Computed values

La3AlSn3 (C2/m, no. 12) by r2SCAN => shear modulus 29 GPa, Young's modulus 76 GPa